| Crystal | Symmetry | Method | Result |
|---|---|---|---|
| SnO2 | P3221 | DFT-LDA | unit cell volume (9 atoms) 128.6 Å³; volume per atom 14.29 Å³ |
| Ag₂CdSSe₃Sn | Pc | r²SCAN+rVV10 | unit cell volume (Z = 2) 426.7 Å³ |